Formula, Symmetry, System, Theory, Remark, Result
monoclinic CaIn2SiGe, C2/m, -, PBEsol, -, longitudinal acoustic velocity (polycrystalline average) 4.161 km s⁻¹; shear sound speed (polycrystalline) 2.330 km s⁻¹; θD from elastic constants 267.7 K
orthorhombic Ca2CdTe3, Immm, on the lattice of Ca2MgTe3, PBEsol, -, nearest-neighbor distance averaged over all atoms 3.045 Å; average distance from the Cd site to its 6 nearest neighbors 3.038 Å
La2O2(O2), C2/m, -, r2SCAN, -, vibrational contribution to the free energy at 50 K 52 meV/atom; vibrational contribution to the free energy at 100 K 50 meV/atom; vibrational contribution to the free energy at 200 K 38 meV/atom; vibrational contribution to the free energy at 298 K 18 meV/atom; vibrational contribution to the free energy at 600 K -85 meV/atom; vibrational contribution to the free energy at 1000 K -278 meV/atom
Sc2NiIr, P4/mmm, -, r2SCAN, -, average Bader charge of Sc 1.57 e; average Bader charge of Ni -1.35 e; average Bader charge of Ir -1.78 e
rhombohedral KScSeTe, R3m, "neutral missing Se atom (v_Se), 28-atom cell, from the pure elements", BEEF-vdW, doubtful: it includes the strain energy of another functional's geometry, E_f 4.2 eV
LaZn(110)/bcc W(110) interface, -, -, r²SCAN+rVV10, -, work of separation W_sep 3.39 J/m^2; d_min (film–substrate) 2.66 Å; work function of LaZn minus that of W -1.88 eV
monoclinic Mn3H2F8, C2/m, -, r²SCAN+U, the magnetic order is undecided, site magnetic moment (max.) 4.26 Bohr magnetons; saturation magnetisation μ_0M_s 0.38 T; energy by which FM order is favored over the best competing order -12 meV per magnetic atom
monoclinic GeSi2As3, C2/m, -, r²SCAN+rVV10, -, energy above the hull (EAH) 8 meV/atom; atomization energy per atom 3.90 eV/atom; crystal density 4.22 g/cm^3
MAX-phase Cr2GaN, -, -, r2SCAN, -, wavelength of the reflectance dip 410 nm; reflectance at the dip minimum 43 %
monoclinic Mg3ZrTi2N6, C2/m, "missing N atom (v_N), site 8j at 0.25 0.17 0.27", r²SCAN with HSE06 band edges, "further charges may be stable; By its imaginary polar vibration the perfect crystal would distort at 0 K, and these numbers are for the undistorted form", "zero-phonon energy for hole capture at a centre of charge +2 0.96 eV; lattice relaxation energy for hole capture by the +2 charge state 0.53 eV; mean phonon energy of the q → q + 1 hole-capture transition with q = +2 56 meV; S (Huang–Rhys, lower bound) for h⁺ capture at q = +2 9.4; classical barrier for nonradiative hole capture in charge state +2 0.09 eV"
(100)-oriented orthorhombic Ca2MgSb2 surface, Cmc2_1, "terminated by Ca2MgSb2 over Ca2MgSb2, from the bulk band edges", HSE06, -, E_vac − E_VBM 4.1 eV
monoclinic Mg6Ir3Zn, C2/m, -, r2SCAN, -, mean atomic volume 18 Å³/atom
F solute in Ru at 650 K, -, -, r2SCAN, -, grain-boundary segregation free energy ΔG_seg -1.786 eV; GB segregation energy at the energetically preferred site -2.115 eV; volume change per solute atom -0.075 Å3
Pm-3m BaMoO3(100) on P3121 Te(10-10), -, -, r²SCAN+rVV10 with HSE06 band edges, this method failed a lab check: a barrier's change between two metals on one substrate, Ec − EF at the interface 0.203 eV; EF − Ev at the interface 0.209 eV
cubic La2Fe2O7, Fd-3m, -, r²SCAN+U, -, real part of the dielectric function at 633 nm 4.3; imaginary permittivity ε″ at 633 nm 2.1
AuInO2, R-3m, -, r2SCAN, -, averaged Au self-IFC 169 N/m; averaged In self-IFC 257 N/m; averaged O self-IFC 203 N/m